DFT results

- In11Sb3O24 (space group P1): r2SCAN theoretical Eg^dir (with SOC) 1.72 eV
- KCa2ReN4 (space group Pmn21): r2SCAN theoretical Eg^dir (with SOC) 3.35 eV
- NaPtIrO4 (space group Imma): r2SCAN theoretical Eg^dir (with SOC) 0.72 eV
- RbTlAsS3 (space group C2/m): r2SCAN+rVV10 theoretical Eg^dir (with SOC) 1.78 eV
- Rb2PtAs2 (space group Cmcm): r2SCAN+rVV10 theoretical Eg^dir (with SOC) 0.60 eV
- RaBeH4 (space group Ama2): r2SCAN theoretical Eg^dir (with SOC) 4.13 eV
- Ra2AcAg5S6 (space group C2/m): r2SCAN+rVV10 theoretical Eg^dir (with SOC) 1.74 eV
- K5BiO5 (space group C2/c): r2SCAN theoretical Eg^dir (with SOC) 2.02 eV
- TeOF2 (space group P21): r2SCAN+rVV10 theoretical Eg^dir (with SOC) 4.65 eV
- Tl6PoO6 (space group R-3): r2SCAN theoretical Eg^dir (with SOC) 1.58 eV
- CsTlBeF4 (space group P21/m): r2SCAN theoretical Eg^dir (with SOC) 4.33 eV
- BaAuScS3 (space group P21/m): r2SCAN theoretical Eg^dir (with SOC) 0.21 eV
- Pb3CrO6 (space group Cmc21): r2SCAN+rVV10 theoretical Eg^dir (with SOC) 1.53 eV
- Ca3TeSe2 (space group Immm): r2SCAN+rVV10 theoretical Eg^dir (with SOC) 2.43 eV
- NbHPo2 (space group R3m): r2SCAN+rVV10 theoretical Eg^dir (with SOC) 0.90 eV
- Ba3SnS4 (space group Pm-3m): r2SCAN+rVV10 theoretical Eg^dir (with SOC) 0.78 eV